| Compound | Symmetry | Theory | Result |
|---|---|---|---|
| Ta5Ni4Se2 (tantalum nickel selenide) | I4/mmm | r2SCAN+rVV10 | unit cell volume (Z = 2) 350.0 Å³; volume per atom 15.91 Å³ |
| CdHgZnS3 | P3m1 | Stillinger-Weber (force field) | unit cell volume 138.6 Å³; number of formula units Z 1 |
| C6H24Cl6N3Sb | P-1 | r2SCAN+rVV10 | unit cell volume 890.4 Å³; number of formula units Z 2; volume per atom 11.13 Å³ |
| SrSn2O5 (strontium tin oxide) | Pbam | DFT (r2SCAN) | unit cell volume 447.0 Å³; number of formula units Z 4 |
| SrGaN (strontium gallium nitride) | P4/nmm | DFT-PBEsol | unit cell volume 109.4 Å³; number of atoms in the cell 6 |
| NbW3S8 (niobium tungsten sulfide) | P-6m2 | GFN1-xTB (tight binding) | unit cell volume 203.2 Å³; number of formula units Z 1; volume per atom 16.94 Å³ |
| magnesium tungstate | I41/a | PET-MAD-S 1.6 (machine-learned potential) | unit cell volume (Z = 4) 263.1 Å³ |
| zinc-blende cadmium telluride | F-43m | r2SCAN+rVV10 | unit cell volume (Z = 4) 278.6 Å³; volume per atom 34.82 Å³ |
| monoclinic barium bismuthate | C2/m | DFT-PBEsol | unit cell volume 328.4 Å³; number of formula units Z 4 |
| AgRhSe2 (silver rhodium selenide) | R-3m | SCAN | unit cell volume (hexagonal axes, Z = 3) 230.5 Å³; volume per atom 19.21 Å³ |
| MnMoN2 | P-6m2 | DFT-PBEsol | unit cell volume (8 atoms) 72.16 Å³; volume per atom 9.020 Å³ |
| intermetallic CsKAuBi | Ama2 | DFT (r2SCAN) | unit cell volume (Z = 4) 649.3 Å³; volume per atom 40.58 Å³ |
| Y3InO6 (yttrium indium oxide) | R-3 | DFT (r2SCAN) | unit cell volume (hexagonal axes, 60 atoms) 868.2 Å³ |
| ordered Zr0.25Ti0.75As | P3m1 | DFT (r2SCAN) | unit cell volume 144.6 Å³; number of atoms in the cell 8 |
| intermetallic Cu2AgAl2 | R-3m | PET-OMat-S (machine-learned potential) | unit cell volume (hexagonal axes, Z = 3) 218.3 Å³ |
| Bi2Sb4SeTe8 | Cm | r2SCAN+D3(BJ) | unit cell volume 989.3 Å³; number of atoms in the cell 30 |
| MgMoO3(SeO3) | P21 | r2SCAN+U | unit cell volume 259.2 Å³; number of formula units Z 2; volume per atom 14.40 Å³ |
| SrCuGe3 (strontium copper germanide) | I4mm | vdW-DF2 | unit cell volume (Z = 2) 230.8 Å³ |
| Mn3TaO8 (manganese tantalum oxide) | Immm | hybrid DFT (HSE06) | unit cell volume (24 atoms) 242.9 Å³ |
| Fe(IO3)3 | P63 | DFT (r2SCAN) | unit cell volume (Z = 2) 391.3 Å³ |
| palladium silicide | Fm-3m | DFT-PBEsol | unit cell volume 180.9 Å³; number of formula units Z 4 |
| intermetallic Mn2Co3Ga | Cmmm | DFT-PBEsol | unit cell volume (12 atoms) 134.0 Å³ |
| intermetallic W6MoRh | Cmmm | r2SCAN+SOC | unit cell volume (Z = 2) 250.3 Å³; volume per atom 15.64 Å³ |
| intermetallic MnRu2Al3 | P4/mmm | WC | unit cell volume 79.31 Å³; number of formula units Z 1; volume per atom 13.22 Å³ |
| MgZn2S3 (magnesium zinc sulfide) | Cm | optB88-vdW | unit cell volume 514.7 Å³; number of atoms in the cell 24 |
| SrZn2P4 | I4/mmm | DFT-PBEsol | unit cell volume (Z = 2) 284.7 Å³; volume per atom 20.34 Å³ |
| LaCoGe2 (lanthanum cobalt germanide) | Cmcm | DFT (r2SCAN) | unit cell volume (Z = 4) 312.5 Å³ |
| Pb2SeTe | R-3m | DFT-PBEsol | unit cell volume (hexagonal axes) 367.5 Å³; number of formula units Z 3; volume per atom 30.63 Å³ |
| HfAl | P4/mmm | MACE-MPA-0 (machine-learned potential) | unit cell volume (2 atoms) 37.29 Å³ |
| ordered Sn0.0625Si0.9375 | Amm2 | PET-OMAD-S (machine-learned potential) | unit cell volume 664.5 Å³; number of atoms in the cell 32 |
| intermetallic Ni3Ag3Sn2 | P-4m2 | PET-OMat-S (machine-learned potential) | unit cell volume (8 atoms) 126.8 Å³ |
| InGa3Sb4 | P-43m | DFT-PBEsol | unit cell volume (8 atoms) 240.4 Å³ |